| crystal | symmetry | method | result |
|---|---|---|---|
| Ag2HgGeS4 | I-42m | r2SCAN | unit-cell volume (16 atoms) 370.5 Å³; volume per atom 23.15 Å³ |
| InSbS₃ | C2/m | PBE+D3(BJ) | unit-cell volume 454.1 Å³; number of atoms in the cell 20 |
| Ni4Cu4GaAl7 | P-43m | r2SCAN | unit-cell volume 196.2 Å³; number of formula units Z 1 |
| GaTe | R-3m | vdW-DF3-opt2 | unit-cell volume (hexagonal axes) 367.2 Å³; number of formula units Z 6; volume per atom 30.60 Å³ |